Crystal; Symmetry; Case; Theory; Remark; Energy relative to the ferromagnetically initialized state [meV per Fe atom]
Hf4FeZn3; P4/mmm; spins alternating (001) planes; hybrid DFT (HSE06); doubtful: it includes the strain energy of another functional's geometry; 1.24